Computed values

Nb6NiRu in I4/mmm by r²SCAN => unscreened Drude plasma energy 4.35 eV, lowest bare plasma energy over all polarisations 3.43 eV, lowest plasmon energy ħω_pl 11.74 eV, −Re(ε)/Im(ε) at a wavelength of 633 nm 0.30, solar absorptance at zero transmittance 31 %, T_vis of a 10 nm film 14 %
Ba2Au2In in Cmmm by r²SCAN => unscreened Drude plasma energy 4.03 eV, lowest bare plasma energy over all polarisations 3.70 eV, lowest plasmon energy ħω_pl 8.12 eV, −Re(ε)/Im(ε) at a wavelength of 633 nm 0.15, solar absorptance at zero transmittance 44 %, T_vis of a 10 nm film 40 %
Sr2MgRh3Zn4 in P-4m2 by r²SCAN => unscreened Drude plasma energy 3.21 eV, lowest bare plasma energy over all polarisations 2.88 eV, lowest plasmon energy ħω_pl 12.59 eV, −Re(ε)/Im(ε) at a wavelength of 633 nm 0.34, solar absorptance at zero transmittance 37 %, T_vis of a 10 nm film 29 %
LaAuIn in Pnma by r²SCAN => unscreened Drude plasma energy 3.02 eV, lowest bare plasma energy over all polarisations 2.91 eV, lowest plasmon energy ħω_pl 11.73 eV, −Re(ε)/Im(ε) at a wavelength of 633 nm 0.07, solar absorptance at zero transmittance 45 %, T_vis of a 10 nm film 27 %
VCr2PtN in P4/mmm by r²SCAN => unscreened Drude plasma energy 4.18 eV, lowest plasmon energy ħω_pl 11.84 eV, solar absorptance at zero transmittance 42 %, T_vis of a 10 nm film 19 %, width of the hyperbolic frequency range 0.00 eV, mean imaginary part of the interband dielectric function from 800 to 2500 nm 31
Pd3PtGa in Pnma by r²SCAN => unscreened Drude plasma energy 3.46 eV, lowest bare plasma energy over all polarisations 3.16 eV, −Re(ε)/Im(ε) at a wavelength of 633 nm 0.41, solar absorptance at zero transmittance 35 %, T_vis of a 10 nm film 23 %, width of the hyperbolic frequency range 0.00 eV
Cu4Au5Zn in P4/mmm by r²SCAN => unscreened Drude plasma energy 8.33 eV, lowest bare plasma energy over all polarisations 7.94 eV, −Re(ε)/Im(ε) at a wavelength of 633 nm 2.4, solar absorptance at zero transmittance 18 %, T_vis of a 10 nm film 47 %, width of the hyperbolic frequency range 0.00 eV
NiAuGa4 in P4/mmm by r²SCAN => unscreened Drude plasma energy 7.14 eV, lowest bare plasma energy over all polarisations 6.11 eV, lowest plasmon energy ħω_pl 14.79 eV, −Re(ε)/Im(ε) at a wavelength of 633 nm 0.33, solar absorptance at zero transmittance 29 %, T_vis of a 10 nm film 26 %
TaNbCrRu in F-43m by r²SCAN => unscreened Drude plasma energy 3.94 eV, lowest plasmon energy ħω_pl 10.82 eV, −Re(ε)/Im(ε) at a wavelength of 633 nm 0.07, solar absorptance at zero transmittance 37 %, T_vis of a 10 nm film 10 %, mean imaginary part of the interband dielectric function from 800 to 2500 nm 41
TbAl in Pbcm by r²SCAN => unscreened Drude plasma energy 2.21 eV, lowest bare plasma energy over all polarisations 1.52 eV, lowest plasmon energy ħω_pl 13.79 eV, −Re(ε)/Im(ε) at a wavelength of 633 nm 0.13, solar absorptance at zero transmittance 42 %, T_vis of a 10 nm film 25 %
La3Cu2Sn4 in C2/m by r²SCAN => unscreened Drude plasma energy 2.53 eV, lowest bare plasma energy over all polarisations 1.65 eV, lowest plasmon energy ħω_pl 12.68 eV, solar absorptance at zero transmittance 50 %, T_vis of a 10 nm film 30 %, width of the hyperbolic frequency range 0.00 eV
Ca2TaIr4Ge3 in P-4m2 by r²SCAN => unscreened Drude plasma energy 2.72 eV, lowest bare plasma energy over all polarisations 1.36 eV, lowest plasmon energy ħω_pl 17.48 eV, −Re(ε)/Im(ε) at a wavelength of 633 nm 0.06, solar absorptance at zero transmittance 51 %, T_vis of a 10 nm film 33 %
Y4Ge2N in I4/mmm by r²SCAN => unscreened Drude plasma energy 2.59 eV, lowest bare plasma energy over all polarisations 2.50 eV, lowest plasmon energy ħω_pl 13.99 eV, solar absorptance at zero transmittance 57 %, T_vis of a 10 nm film 32 %, width of the hyperbolic frequency range 0.00 eV
Y5RuRh4 in P4/mmm by r²SCAN => unscreened Drude plasma energy 4.34 eV, lowest bare plasma energy over all polarisations 4.21 eV, lowest plasmon energy ħω_pl 11.38 eV, −Re(ε)/Im(ε) at a wavelength of 633 nm 0.44, solar absorptance at zero transmittance 40 %, T_vis of a 10 nm film 43 %
SrRh6Ge4 in P-6m2 by r²SCAN => unscreened Drude plasma energy 3.17 eV, lowest bare plasma energy over all polarisations 3.07 eV, lowest plasmon energy ħω_pl 16.74 eV, solar absorptance at zero transmittance 44 %, T_vis of a 10 nm film 24 %, width of the hyperbolic frequency range 0.00 eV
LaIr2GeP in P4/nmm by r²SCAN => unscreened Drude plasma energy 3.80 eV, lowest bare plasma energy over all polarisations 2.66 eV, lowest plasmon energy ħω_pl 16.63 eV, solar absorptance at zero transmittance 49 %, T_vis of a 10 nm film 35 %, width of the hyperbolic frequency range 0.00 eV
Ta3VMn4 in P4/mmm by r²SCAN => unscreened Drude plasma energy 4.13 eV, lowest bare plasma energy over all polarisations 2.81 eV, lowest plasmon energy ħω_pl 21.14 eV, solar absorptance at zero transmittance 43 %, T_vis of a 10 nm film 15 %, width of the hyperbolic frequency range 0.00 eV
YRhZnGe2 in I-4m2 by r²SCAN => unscreened Drude plasma energy 3.86 eV, lowest bare plasma energy over all polarisations 3.73 eV, lowest plasmon energy ħω_pl 15.97 eV, −Re(ε)/Im(ε) at a wavelength of 633 nm 0.04, solar absorptance at zero transmittance 46 %, T_vis of a 10 nm film 29 %
Mg2Pd2Si in C2/c by r²SCAN => unscreened Drude plasma energy 4.61 eV, lowest bare plasma energy over all polarisations 3.43 eV, lowest plasmon energy ħω_pl 15.34 eV, −Re(ε)/Im(ε) at a wavelength of 633 nm 0.31, solar absorptance at zero transmittance 38 %, T_vis of a 10 nm film 27 %
Mg2CuAu9 in P4/mmm by r²SCAN => unscreened Drude plasma energy 7.54 eV, −Re(ε)/Im(ε) at a wavelength of 633 nm 2.8, solar absorptance at zero transmittance 21 %, T_vis of a 10 nm film 50 %, width of the hyperbolic frequency range 0.00 eV, mean imaginary part of the interband dielectric function from 800 to 2500 nm 23
Th2Zn17 in R-3m by r²SCAN => unscreened Drude plasma energy 3.96 eV, lowest bare plasma energy over all polarisations 3.80 eV, lowest plasmon energy ħω_pl 13.10 eV, −Re(ε)/Im(ε) at a wavelength of 633 nm 0.16, solar absorptance at zero transmittance 33 %, T_vis of a 10 nm film 11 %
Mg2AgZn16 in R3m by r²SCAN => unscreened Drude plasma energy 5.67 eV, lowest bare plasma energy over all polarisations 5.47 eV, lowest plasmon energy ħω_pl 11.72 eV, −Re(ε)/Im(ε) at a wavelength of 633 nm 0.69, solar absorptance at zero transmittance 21 %, T_vis of a 10 nm film 11 %
LaPt2Al3 in P6/mmm by r²SCAN => unscreened Drude plasma energy 5.80 eV, lowest bare plasma energy over all polarisations 5.71 eV, lowest plasmon energy ħω_pl 14.92 eV, −Re(ε)/Im(ε) at a wavelength of 633 nm 0.39, solar absorptance at zero transmittance 38 %, T_vis of a 10 nm film 33 %
As in Im-3m by r²SCAN => unscreened Drude plasma energy 13.12 eV, lowest plasmon energy ħω_pl 19.33 eV, −Re(ε)/Im(ε) at a wavelength of 633 nm 1.2, solar absorptance at zero transmittance 12 %, T_vis of a 10 nm film 7 %, mean imaginary part of the interband dielectric function from 800 to 2500 nm 19